Simulation summary

| formula | symmetry | method | remark | result |
|---|---|---|---|---|
| GaO$_9$P$_3$ | P2$_1$/c | r2SCAN | without LO-TO splitting | highest Γ-point phonon frequency 1338 cm-1 |
| NbCo4Ag | F-43m | r2SCAN | - | main component V$_{zz}$ of the EFG tensor at Nb 0.00 ×10²¹ V/m²; main component V$_{zz}$ of the EFG tensor at Co -4.22 ×10²¹ V/m²; η$_Q$(Co) 0.00; absolute value of the nuclear quadrupole coupling constant of cobalt 42.9 MHz; highest ν$_{NQR}$(Co) 9.18 MHz; main component V$_{zz}$ of the EFG tensor at Ag 0.00 ×10²¹ V/m² |
| AgAuMg | Imm2 | r2SCAN | metallic, and in good metals electrons carry most of the heat | B/G ratio 4.42; longitudinal speed of sound 3.42 km/s; shear sound velocity 1.43 km/s; Debye-averaged speed of sound 1.61 km/s; θ$_D$ 185 K; κ$_L$,min 0.52 W m-1 K-1 |
| Os$_3$P$_2$Ti$_2$ | R3m | PET-OMat-S (machine-learned potential) | - | frequency of the lowest Γ-point optical mode (negative values denote imaginary frequencies) 90.56 cm-1 |
| GaIrPtSc | Pmmm | r2SCAN | metallic, and in good metals electrons carry most of the heat | B/G ratio 2.68; longitudinal speed of sound 4.61 km/s; shear sound velocity 2.30 km/s; Debye-averaged speed of sound 2.58 km/s; θ$_D$ 308 K; κ$_L$,min 0.82 W m-1 K-1 |
| CuSb$_3$Sn$_2$ | R3m | r2SCAN+rVV10 | - | net magnetization 0.00 Bohr magnetons per atom |
| Hf2Mo2C3 | R-3m | PBEsol+DMFT | - | maximum dynamically screened moment of a d shell in the paramagnetic state 0.083 μ_B; maximum equal-time d-shell moment 1.735 μ_B; quasiparticle mass renormalisation 1.044 |
| SrNiPd2Ga4 | R-3m | r2SCAN | - | main component V$_{zz}$ of the EFG tensor at Sr 0.53 ×10²¹ V/m²; η$_Q$(Sr) 0.00; absolute value of the nuclear quadrupole coupling constant of strontium 3.91 MHz; highest ν$_{NQR}$(Sr) 0.652 MHz |
| MgNb$_4$O$_{10}$ | P1 | r2SCAN | - | frequency of the most intense IR-active phonon 552 cm-1; intensity of the strongest IR band 2711 km/mol; sum of infrared (IR) band intensities 26696 km/mol; maximum polar-mode LO frequency ω$_{LO}$ 875 cm-1 |
| Mg9V10O24 | P-1 | HSE06 | - | calculated band gap 2.22 eV |
| ZrTi2 | Cmcm | r2SCAN | - | imaginary dielectric function ε$_2$ (interband only) at 0.5 eV 50; imaginary dielectric function ε$_2$ (interband only) at 0.75 eV 61; imaginary dielectric function ε$_2$ (interband only) at 1 eV 51; imaginary dielectric function ε$_2$ (interband only) at 1.25 eV 40; imaginary dielectric function ε$_2$ (interband only) at 1.5 eV 31; imaginary dielectric function ε$_2$ (interband only) at 2 eV 27 |
| BaSc2Te4 | Cmcm | r2SCAN+rVV10 | - | formation energy -1.62 eV per atom |